First-principles data

When Mo4 N3 (I4/mmm) is calculated with r²SCAN, the total spin moment is 0.00 μB/formula unit.
We ran r²SCANh on O4 Ti2 V1 (Fdd2) and found that its total spin moment is 1.00 μB/formula unit.
We ran GGA-PBEsol on Fe1 Ni2 Pd1 (P4/mmm) and found that its total spin moment is 4.62 μB/formula unit.
When CuMoO4-III is calculated with HSE (remark: not the ground state), the total spin moment is 1.00 μB/formula unit.
When YbPdSb (F-43m) is calculated with r²SCAN+rVV10, the total spin moment is 0.00 μB/formula unit.
When Cs2TlAgBr6 (Fm-3m) is calculated with r²SCAN+rVV10, the total spin moment is 0.00 μB/formula unit.
We ran r²SCAN on H2 Mn7 Ti6 (C2) and found that its total spin moment is 5.44 μB/formula unit.
We ran r²SCAN on α-PbO2-type MgF2 and found that its total spin moment is 0.00 μB/formula unit.